First-principles data

* BiInSe3 [#11]: r2SCAN+rVV10 mass per unit volume 6.67 g cm⁻³, decomposition energy (negative if stable) 3 meV atom⁻¹, cohesive energy 3.20 eV atom⁻¹
* K3LuGe2O7 [#194]: r²SCAN E_f -2.34 eV atom⁻¹
* (0001)-oriented Nb4W3 surface [#166], 6.5 Å thick film: PBEsol DOS within ~0.2 eV of E_F 1.516 states/eV per atom
* V4Mn [#87]: MACE-MPA-0 (machine-learned potential) (remark: without LO-TO splitting) highest Γ-point phonon frequency 307 1/cm
* BaNb4O11 [#182], electrons: r2SCAN + SOC largest ratio of power factor to scattering time at 300 K 12 ×10¹⁰ W/(m K² s), largest ratio of power factor to scattering time at 600 K 18 ×10¹⁰ W/(m K² s), largest ratio of power factor to scattering time at 900 K 21 ×10¹⁰ W/(m K² s)
* Ti3NbMn2 [#123]: r²SCAN unscreened free-carrier plasma energy ħω_p 4.94 eV, minimum unscreened plasma energy over polarizations 3.35 eV, lowest plasmon frequency 10.07 eV, solar absorptance α_s (opaque) 40 %, visible transmittance T_vis at a film thickness of 10 nm 20 %, width of the hyperbolic region 0.00 eV
* Pt6Cu5P [#12]: r²SCAN DOS at E_F with SOC 0.37 per eV per atom, cohesive energy E_c including the spin-orbit interaction 4.68 eV atom⁻¹
* theta-Al2O3 [C2/m], N on O's site, site 4i at 0.5 0 0.76: r2SCAN with HSE06 band edges zero-phonon line for hole capture in charge state -1 3.44 eV, lattice reorganization energy λ (h⁺ capture, initial q = -1) 1.24 eV, ⟨ħω⟩ (h⁺ capture, initial q = -1) 84 meV, lower-bound Huang-Rhys factor for capture of a hole by the defect with charge -1 14.8, crossing-point barrier for nonradiative multiphonon hole capture by the center in charge state -1 0.98 eV, peak emission energy E_em for hole capture at charge -1 (if radiative) 2.20 eV